First-principles data

When NiC2O4 (nickelous oxalate) (P21/c, No. 14) is calculated with MS-PBEl (remark: doubtful), the hole conductivity effective mass (directional harmonic mean) is 1.708 m_e.
We ran r²SCAN on Ta2Fe5SiB2 (P4/mbm, No. 127) and found that its net spin moment is 0.00 μB/atom.
When mobile holes (h⁺) in Nowotny–Juza lithium zinc arsenide is calculated with r2SCAN+SOC, the thermopower at 600 K for a doping level of 1e+18 cm⁻³ is 556 μV K⁻¹, the thermopower at 600 K for a doping level of 1e+19 cm⁻³ is 360 μV K⁻¹, the thermopower at 600 K for a doping level of 1e+20 cm⁻³ is 186 μV K⁻¹ and the thermopower at 600 K for a doping level of 1e+21 cm⁻³ is 73 μV K⁻¹.
When Ir3Ga2Al (P4/mmm) (-0.75% biaxial strain in the (001) plane) is calculated with r²SCAN (remark: doubtful: the average over energy may be far from the value at the Fermi level itself, and can even change the other way), the DOS near EF (about ±0.2 eV) is 0.349 states/eV per atom.